{"compound": "rhombohedral KLiAg3NBr2", "space_group": "R3m, #160", "method": "HSE06", "remark": "doubtful: it includes the strain energy of another functional's geometry", "energy of mixing from KLi4NBr2 and KAg4NBr2 in the R-3m structure [meV/atom]": -4.223}